First-principles data

- Sr2InNbO6 in #14, holes: r2SCAN + spin-orbit coupling Seebeck coefficient α for a doping density of 1e+18/cm³ at 600 K 826 μV K⁻¹, Seebeck coefficient α for a doping density of 1e+19/cm³ at 600 K 628 μV K⁻¹, Seebeck coefficient α for a doping density of 1e+20/cm³ at 600 K 430 μV K⁻¹, Seebeck coefficient α for a doping density of 1e+21/cm³ at 600 K 236 μV K⁻¹
- yttrium heptatantalate (YTa7O19) in #188, (0001)-plane biaxial strain: +1.5%: PET-OMAD-S+D3(BJ) (machine-learned potential) mean atomic volume 12.3 Å³ per atom